ZnSbF₇ (#74) by DFT (r2SCAN) => unit cell volume 570.6 Å³, number of formula units Z 4, volume per atom 15.85 Å³
HfS₂ (#14) by MACE-MPA-0 (machine-learned potential) => conventional cell volume 239.6 Å³, number of formula units Z 4, volume per atom 19.97 Å³